{"formula": "ordered PtGe₀.₁₂₅Si₀.₈₇₅", "sg": "Pm", "xc": "PET-OMat-S (machine-learned potential)", "unit-cell volume [Å³]": 248.0, "number of atoms in the cell": 16}
{"formula": "Co₆NiPt", "sg": "P-6m2", "xc": "DFT-PBEsol", "unit cell volume (8 atoms) [Å³]": 88.35, "volume per atom [Å³]": 11.04}
{"formula": "ordered In₀.₅Al₀.₅Sb", "sg": "R3m", "xc": "DFT-PBE", "cell volume V (hexagonal axes, 12 atoms) [Å³]": 398.6}
{"formula": "In₆Rh₄Sc₃Zr₃", "sg": "Amm2", "xc": "SCAN+rVV10", "unit cell volume [Å³]": 625.2, "number of formula units Z": 2}
{"formula": "AuV", "sg": "P4/nmm", "xc": "N12", "remark": "doubtful", "volume of the unit cell (4 atoms) [Å³]": 61.08, "volume per atom [Å³]": 15.27}
{"formula": "PtFeCo", "sg": "I4mm", "xc": "DFT-PBE", "cell volume V [Å³]": 78.06, "number of atoms in the cell": 6}
{"formula": "CuO₃Sn", "sg": "Pnma", "xc": "SevenNet-l3i5 (machine-learned potential)", "unit cell volume [Å³]": 226.3, "number of atoms in the cell": 20}
{"formula": "InSeY₂", "sg": "Cmcm", "xc": "r²SCAN+rVV10", "conventional cell volume (16 atoms) [Å³]": 411.7}